When Ga$_{2}$AsP(100) [P-4m2] [zincblende (110)] with a ScPt(110) [Pm-3m] overlayer is calculated with r²SCAN+rVV10, the shortest film–substrate distance is 2.44 Å and the interfacial dipole shift is -0.70 eV.
We ran r²SCAN+rVV10 on MoO$_{2}$(10-1) [P2$_{1}$/c] with an AuSn(0001) [P6$_{3}$/mmc] overlayer and found that its shortest film–substrate distance is 2.11 Å.
We ran r²SCAN+rVV10 on AgAlTe$_{2}$(101) [I-42d] with a Sb$_{2}$Te(0001) [P-3m1] overlayer and found that its shortest film–substrate distance is 2.77 Å and its interfacial dipole shift is -0.21 eV.
We ran r²SCAN+rVV10 on CdTe(110) [F-43m] with a PdTe(10-10) [P6$_{3}$/mmc] overlayer and found that its shortest film–substrate distance is 2.91 Å and its interfacial dipole shift is 0.263 eV.
We ran r²SCAN+rVV10 on P63/mmc Er(10-10) on Pnma GeS(100) and found that its shortest film–substrate distance is 2.66 Å and its interfacial dipole shift is -0.25 eV.
We ran r²SCAN+rVV10 on LaAlO$_{3}$(110) [Pm-3m] with a Nb$_{6}$C$_{5}$(11-1) [C2/m] overlayer and found that its shortest film–substrate distance is 2.11 Å and its interfacial dipole shift is 0.484 eV.
When P-62m TaN(10-10) on P3121 AlAsO4(0001) is calculated with r²SCAN+rVV10, the shortest film–substrate distance is 1.87 Å and the interfacial dipole shift is -0.943 eV.
We ran r²SCAN+rVV10 on MoS$_{2}$(0001) [P6$_{3}$/mmc] with a MgPd(110) [Pm-3m] overlayer and found that its shortest film–substrate distance is 2.50 Å and its interfacial dipole shift is -0.60 eV.
We ran r²SCAN+rVV10 on SiO$_{2}$(10-10) [P3$_{2}$21] with a ZnSb$_{2}$O$_{6}$(101) [P4$_{2}$/mnm] overlayer and found that its shortest film–substrate distance is 1.61 Å.
We ran r²SCAN+rVV10 on I-4 Ni3P(110) on R-3m Bi2Se3(0001) and found that its shortest film–substrate distance is 2.35 Å and its interfacial dipole shift is 0.01 eV.
We ran r²SCAN+rVV10 on Ia-3d Y3Al5O12(110) on F-43m NbFeSb(110) and found that its shortest film–substrate distance is 1.88 Å.
When CdTe(100) [F-43m] with a PdCoO$_{2}$(01-12) [R-3m] overlayer is calculated with r²SCAN+rVV10, the shortest film–substrate distance is 2.24 Å and the interfacial dipole shift is -0.359 eV.
We ran r²SCAN+rVV10 on RbSmS$_{2}$(0001) [R-3m] with a Tl(10-11) [P6$_{3}$/mmc] overlayer and found that its shortest film–substrate distance is 3.55 Å and its interfacial dipole shift is 1.58 eV.
When InAs(100) [F-43m] with an YSb(100) [Fm-3m] overlayer is calculated with r²SCAN+rVV10, the shortest film–substrate distance is 3.01 Å and the interfacial dipole shift is -0.38 eV.
We ran r²SCAN+rVV10 on ScAlN$_{2}$(110) [Pmc2$_{1}$] [wurtzite (10-10)] with a W(110) [Im-3m] overlayer and found that its shortest film–substrate distance is 1.97 Å and its interfacial dipole shift is 2.01 eV.
When Sb$_{2}$S$_{3}$(100) [Pnma] with a Pd(110) [Fm-3m] overlayer is calculated with r²SCAN+rVV10, the shortest film–substrate distance is 2.27 Å and the interfacial dipole shift is 0.143 eV.